cubic Ba₂AlNpS₆ (space group No. 225) by r2SCAN -> highest NQR line (S) 2.62 MHz